DFT results

r²SCAN+U run on TiFeSr₂O₆ in Fm-3m finished: unit-cell volume (Z = 4) = 469.2 Å³
MACE-MPA-0 (machine-learned potential) run on AlGaTi in P4/nmm finished: unit-cell volume = 95.31 Å³, number of atoms in the cell = 6
hybrid DFT (HSE06) run on BiTb₇O₁₂ in Pa-3 finished: unit-cell volume = 1232 Å³, number of formula units Z = 4
r²SCAN+rVV10 run on Pb2CdTeO6 in P21/c finished: unit-cell volume = 278.4 Å³, number of formula units Z = 2
DFT-PBEsol run on Ni₇Co₂Fe₃ in Pmm2 finished: unit-cell volume = 127.0 Å³, number of atoms in the cell = 12
DFT (r2SCAN) run on IrCo in Pnma finished: unit-cell volume (8 atoms) = 101.0 Å³, volume per atom = 12.63 Å³
DFT-PBEsol run on Heusler Co2MnSb in Fm-3m finished: unit-cell volume (16 atoms) = 208.6 Å³, volume per atom = 13.04 Å³
r²SCAN+U run on Tl2NiMnCl6 in P4/mmm finished: unit-cell volume (Z = 1) = 240.7 Å³
DFT (LDA) run on AlMo in P-6m2 finished: unit-cell volume = 29.93 Å³, number of atoms in the cell = 2
BEEF-vdW run on WNiS₄ in P2/c finished: unit-cell volume = 207.0 Å³, number of formula units Z = 2, volume per atom = 17.25 Å³
r²SCAN+rVV10 run on UAgRbTeS₂ in Cmcm finished: unit-cell volume (24 atoms) = 720.5 Å³
DFT-PBE run on ZnCdSSe in R3m finished: unit-cell volume (hexagonal axes, 12 atoms) = 296.3 Å³